{"compound": "RbO2F2", "space_group": "P-1", "method": "r2SCAN+rVV10", "O–O nearest-neighbor distance [Å]": 1.16, "O–F nearest-neighbor distance [Å]": 2.05, "Rb–F nearest-neighbor distance [Å]": 2.72}
{"compound": "Li5IrO6", "space_group": "C2/m", "method": "r²SCAN", "Ir–O nearest-neighbor distance [Å]": 1.89, "Li–O nearest-neighbor distance [Å]": 2.03}
{"compound": "ZrCuAs2", "space_group": "I4/mmm", "method": "r²SCAN", "Cu–As nearest-neighbor distance [Å]": 2.52, "As–As nearest-neighbor distance [Å]": 2.64, "Zr–As nearest-neighbor distance [Å]": 2.80}
{"compound": "ReCuBr6", "space_group": "C2/m", "method": "r2SCAN+rVV10", "Cu–Br nearest-neighbor distance [Å]": 2.46, "Re–Br nearest-neighbor distance [Å]": 2.47}
{"compound": "OsBr2F2", "space_group": "Cmmm", "method": "r2SCAN+rVV10", "Os–F nearest-neighbor distance [Å]": 1.89, "Os–Br nearest-neighbor distance [Å]": 2.50}
{"compound": "Al2Au13", "space_group": "P-1", "method": "r²SCAN", "Au–Al nearest-neighbor distance [Å]": 2.63, "Au–Au nearest-neighbor distance [Å]": 2.75}
{"compound": "MnGa2Br4Cl4", "space_group": "C2/m", "method": "r2SCAN+U+rVV10", "Ga–Cl nearest-neighbor distance [Å]": 2.14, "Ga–Br nearest-neighbor distance [Å]": 2.36, "Mn–Cl nearest-neighbor distance [Å]": 2.58}
{"compound": "Yb3Ni", "space_group": "Pnma", "method": "r²SCAN", "Yb–Ni nearest-neighbor distance [Å]": 2.73}